Simulation summary

formula; symmetry; method; remark; result
SrSnO3; Imma; r2SCANh; -; magnetic moment per formula unit 0.00 μB
NpFeO₄; P2/c, no. 13; r2SCAN meta-GGA; -; net moment m per formula unit 0.00 μB
Ni₅Ba; P6/mmm, no. 191; r2SCAN meta-GGA; -; magnetic moment per formula unit 2.45 μB
AgSb; P6₃/mmc, no. 194; r2SCAN meta-GGA; -; net moment per formula unit 0.00 μB
GeSbTe₃; R-3, no. 148; HSE06+D3; -; magnetic moment 0.00 μB/formula unit
ScRu2B3; Cmcm; r2SCAN meta-GGA; the magnetic order is undecided; net moment m per formula unit 0.08 μB
IrNi₄N; Cmmm, no. 65; r2SCAN meta-GGA; -; total magnetic moment 0.00 μB/formula unit
SnZr₄B₂N₂; P-6m2, no. 187; DFT (PBEsol); -; total spin moment per formula unit 0.00 μB
PaTh₃La₃O₁₃; R3m, no. 160; r2SCAN meta-GGA; -; magnetic moment 0.00 μB/formula unit
PdCo; R-3m, no. 166; DFT (PBE); -; net magnetic moment 2.10 μB/formula unit
silicon diarsenide; P3, no. 143; r2SCAN+rVV10; -; net moment 0.00 μB/formula unit
CrV₃Si₈; C222, no. 21; r2SCAN meta-GGA; -; magnetic moment 0.00 μB per formula unit
CrVO4-type gallium orthophosphate; -; r2SCAN+D4; -; magnetic moment 0.00 μB/formula unit
GaInMg₂; Pmmm, no. 47; r2SCAN meta-GGA; -; total magnetic moment 0.00 μB per formula unit
SnBrCl; Pnma; rev-vdW-DF2; -; magnetic moment per formula unit 0.00 μB
copper peroxide; Fd-3m, no. 227; DFT (PBE); another spin order may be lower; magnetic moment per formula unit 0.99 μB